{"formula": "Sn3GeTe4", "sg": "R3m", "case": "holes", "xc": "HSE06 + spin-orbit coupling", "Seebeck coefficient at 600 K and a carrier concentration of 1e+18 cm⁻³ [μV K⁻¹]": 183, "Seebeck coefficient at 600 K and a carrier concentration of 1e+19 cm⁻³ [μV K⁻¹]": 225, "Seebeck coefficient at 600 K and a carrier concentration of 1e+20 cm⁻³ [μV K⁻¹]": 162, "Seebeck coefficient at 600 K and a carrier concentration of 1e+21 cm⁻³ [μV K⁻¹]": 62}
{"formula": "Eu2Co3RuSi4", "sg": "C222", "case": "+3% uniaxial strain along [010], other dimensions held", "xc": "r²SCAN", "net magnetic moment μ [Bohr magnetons per atom]": 1.37}
{"formula": "HfKRbO3", "sg": "C2/c, No. 15", "xc": "r²SCAN", "ΔE(VB1–VB2) [eV]": 0.03}
{"formula": "Mg4Ca3", "sg": "I4/mmm, No. 139", "case": "(101)-oriented surface, d_slab = 11.1 Å", "xc": "vdW-DF-cx", "remark": "doubtful: it includes the strain energy of another functional's geometry", "surface energy per unit area [J/m2]": 0.91}
{"formula": "Zr6C2N", "sg": "P-31m, No. 162", "xc": "r²SCAN", "(ρλ)_max (worst transport axis) [×10⁻¹⁶ Ω m²]": 21.0, "degree of spin polarization of the current [%]": 25}
{"formula": "Co2GeO3", "sg": "P-1, No. 2", "case": "temp. 600 K", "xc": "r2SCAN+U", "median MFP of heat-carrying phonons [nm]": 15, "median group velocity of heat-carrying phonons [km s⁻¹]": 2.5, "median τph (heat carriers) [ps]": 5.1}
{"formula": "ZrNb2C2", "sg": "Immm", "xc": "r²SCAN", "EFG Vzz (Zr) [×10²¹ V/m²]": 13.2, "ηQ(Zr)": 0.09, "abs(CQ) for Zr [MHz]": 56.2, "highest Zr NQR frequency [MHz]": 16.8, "EFG Vzz (Nb) [×10²¹ V/m²]": -11.6, "ηQ(Nb)": 0.42}
{"formula": "Ag5Se", "sg": "P-62m, No. 189", "xc": "MACE-MPA-0 (machine-learned potential)", "cell volume per atom [Å³ per atom]": 18.5}
{"formula": "Sc2Hf2Zr", "sg": "R-3m", "xc": "r²SCAN", "EFG Vzz (Sc) [×10²¹ V/m²]": -2.78, "ηQ(Sc)": 0.00, "abs(CQ) for Sc [MHz]": 14.8, "highest Sc NQR frequency [MHz]": 3.17, "EFG Vzz (Hf) [×10²¹ V/m²]": 7.29, "ηQ(Hf)": 0.00}
{"formula": "BaTe", "sg": "Pm-3m", "case": "at 1.5 GPa", "xc": "PBEsol+D3(BJ)", "calculated direct band gap [eV]": 0.773}
{"formula": "C7H11NOS", "sg": "P-1", "xc": "r2SCAN+rVV10", "distance to the convex hull [meV atom⁻¹]": 103, "crystal binding energy relative to isolated atoms [eV atom⁻¹]": 4.53, "crystallographic density Dx [g/cm^3]": 1.49}
{"formula": "Au3ZnGa2", "sg": "Pmmn", "xc": "r²SCAN", "G-modulus [GPa]": 36.3, "Young's modulus (Y) [GPa]": 97.3, "Poisson ratio (ν)": 0.34, "crystallographic density Dx [g/cm^3]": 13, "incompressibility K [GPa]": 95.8, "universal anisotropy factor AU": 2.2}
{"formula": "Ru2SrSe6", "sg": "P-31m, No. 162", "xc": "GGA-PBEsol", "calculated bandgap energy [eV]": 0.00}
{"formula": "Cr3V3B8", "sg": "Pmm2, No. 25", "xc": "r²SCAN", "ΔHf [eV atom⁻¹]": -0.65}
{"formula": "rock-salt SrSe", "sg": "Fm-3m, No. 225", "case": "Vac_Se center", "xc": "HSE", "remark": "further charges may be stable", "(+1/+2) thermodynamic transition level above the valence band edge [eV]": 1.37, "(+1/+2) thermodynamic transition level below the conduction band edge [eV]": 1.69, "(0/+1) thermodynamic transition level above the valence band edge [eV]": 2.52, "(0/+1) thermodynamic transition level below the conduction band edge [eV]": 0.54}
{"formula": "murchisite (Cr5S6)", "sg": "P-31c, No. 163", "xc": "r²SCAN", "interband part of Im ε(ω) at a photon energy of 0.5 eV": 32, "interband part of Im ε(ω) at a photon energy of 0.75 eV": 18, "interband part of Im ε(ω) at a photon energy of 1 eV": 11, "interband part of Im ε(ω) at a photon energy of 1.25 eV": 6.9, "interband part of Im ε(ω) at a photon energy of 1.5 eV": 5.8, "interband part of Im ε(ω) at a photon energy of 2 eV": 7.4}
{"formula": "AlCoFe2C", "sg": "P4/mmm, No. 123", "xc": "r²SCAN", "G-modulus [GPa]": 91.2, "Young's modulus (Y) [GPa]": 232, "Poisson ratio (ν)": 0.27, "crystallographic density Dx [g/cm^3]": 6.43, "incompressibility K [GPa]": 171, "universal anisotropy factor AU": 0.57}
{"formula": "amorphous Hf56Sc44 oxide", "xc": "r2SCAN+rVV10", "remark": "a learned potential made the glass", "harmonic phonon specific heat at 500 K [J/(g K)]": 0.419, "harmonic phonon specific heat at 600 K [J/(g K)]": 0.433}
{"formula": "UMgLi2S4", "sg": "P2/m, No. 10", "xc": "HSE", "calculated bandgap energy [eV]": 2.13}
{"formula": "CuMoTiHf", "sg": "P4mm, No. 99", "xc": "GGA-PBEsol", "density of states within about 0.2 eV of the Fermi energy [states/eV per atom]": 0.895, "mean Fermi speed [10⁵ m/s]": 3.490, "Voigt–Reuss–Hill shear modulus [GPa]": 53.32, "Hill Young's modulus EH [GPa]": 143.2, "C11 [GPa]": 241.7, "C12 [GPa]": 128.2}
{"formula": "PtNi3Co4W4Ti4", "sg": "Immm, No. 71", "xc": "optPBE-vdW", "cell volume per atom [Å³ per atom]": 13.5}
{"formula": "CuAu-I ordered In0.5Ga0.5As", "sg": "P-4m2, No. 115", "case": "(H_i + Zn_Ga) complex, ordered arrangement of the alloy atoms", "xc": "r²SCAN", "E_bind ((Zn_Ga-H_i)⁰ formed from Zn_Ga⁻¹ + H_i⁺¹, > 0 is attractive) [eV]": 0.66}
{"formula": "AcH2Br", "sg": "P-3m1", "xc": "r2SCAN+rVV10", "ΔE(VB1–VB2) [eV]": 0.85}
{"formula": "Mn2Fe3SnP6O24", "sg": "P1, No. 1", "xc": "r2SCAN+U", "magnetization [T]": 0.37, "spin polarization at the Fermi level [%]": 100}